Calculated properties

r²SCAN+rVV10 gives yttrium bismuth sulfide (Y3Bi2S) (P-3m1) a resistivity × MFP, worst axis of 54.7 ×10⁻¹⁶ Ω m².
r²SCAN predicts that the Ti-Nb-Ga compound TiNb2Ga2 (P4/mbm) has a density of states at the Fermi level of 0.73 per eV per atom.
r²SCAN predicts that the (111) surface of Y-Au-Al compound Y3Au4Al7 (C2/m) has a specific surface energy of 1.4 J m-2.
r²SCAN+rVV10 predicts that (NH4)3Zr2(SO4)F9·2H2O (C2/m) has an average volume of nitrogen atoms by Bader partitioning of 14.2 Å3, an average volume of hydrogen atoms by Bader partitioning of 2.3 Å3, an average volume of zirconium atoms by Bader partitioning of 9.3 Å3, an average volume of sulfur atoms by Bader partitioning of 3.5 Å3, an average volume of oxygen atoms by Bader partitioning of 16.4 Å3 and an average volume of fluorine atoms by Bader partitioning of 13.4 Å3.
r²SCAN+rVV10 gives SbAsP2 (Cm) a √⟨u²⟩ per Cartesian component for Sb at 298 K of 0.116 Å, a √⟨u²⟩ per Cartesian component for As at 298 K of 0.118 Å and a √⟨u²⟩ per Cartesian component for P at 298 K of 0.120 Å.
r²SCAN with HSE06 band edges predicts that a phosphorus atom occupying a nitrogen lattice site (PN) in cubic aluminum nitride (F-43m) (remark: further charges may be stable) has a number of unpaired spins in charge state +4 of 0.00, a number of unpaired spins in charge state +2 of 2, a number of unpaired spins in charge state +1 of 1 and a number of unpaired spins in charge state 0 of 0.00.
r²SCAN with HSE06 band edges gives O on F's site in Ag3HfF7 (Cm) (site 4b at 0.36 0.19 0.86, in the growth that favours it most) a formation energy (charge +1, Fermi level at VBM) of 0.65 eV, a formation energy (charge 0, Fermi level at VBM) of 1.74 eV and a formation energy (charge -1, Fermi level at VBM) of 3.53 eV.
PBEsol predicts that Mo substituting for Ti in TiIr4Zn2Ga (P4/mmm) (1 in 4) has a DOS near EF (about ±0.4 eV) of 0.274 states/eV per atom.
HSE06 predicts that Ba2Mg(BO3)2 (R-3m) has a computed E_gap of 6.6 eV.
r²SCAN gives BaSr2Au2 (P21/m) a reflectance at 450 nm of 41 %, a reflectance at 550 nm of 59 %, a reflectance at 633 nm of 62 % and a reflectance at 650 nm of 64 %.
HSE06 + spin-orbit coupling gives p-type conduction in HgC4N2H4Cl2 (C2/m) a maximum power factor per unit relaxation time (PF/τ) at 300 K of 18 ×10¹⁰ W/(m K² s), a maximum power factor per unit relaxation time (PF/τ) at 600 K of 42 ×10¹⁰ W/(m K² s) and a maximum power factor per unit relaxation time (PF/τ) at 900 K of 56 ×10¹⁰ W/(m K² s).
r²SCAN-L gives HfPt2Se5Te (P3m1) a DOS near EF (about ±0.2 eV) of 0.111 states/eV per atom.
HSE06 predicts that an aluminum interstitial (Al(i)) in chalcopyrite In0.5Al0.5As has an ε(+3/+2) − Ev of 0.73 eV, an Ec − ε(+3/+2) of 0.91 eV, an ε(+1/0) − Ev of 1.64 eV and an Ec − ε(+1/0) of 0.00 eV.
r²SCAN gives zirconium nickel germanide (Zr3Ni4Ge4) (Immm) an avg. Bader charge (Zr) of 1.59 e, an avg. Bader charge (Ni) of -0.42 e and an avg. Bader charge (Ge) of -0.78 e.
r²SCAN+rVV10 predicts that amorphous germanium-tellurium-sulfur (6 at.% Ge, 77 at.% Te and 17 at.% S) (remark: a learned potential made the glass; the alloy has partly unmixed; this method failed its lab check; its conductivities tend to be low) has a thermal conductivity at 600 K from Allen-Feldman theory of 0.139 W/mK.
G0W0@r²SCAN predicts that InSb2Te4 (R-3m) has a Fermi-level band narrowing in r2SCAN-based single-shot GW of -3 %, a width of the occupied bands in r²SCAN-based single-shot GW of 6.18 eV and a Fermi-level renormalisation factor Z from single-shot GW on r²SCAN of 0.728.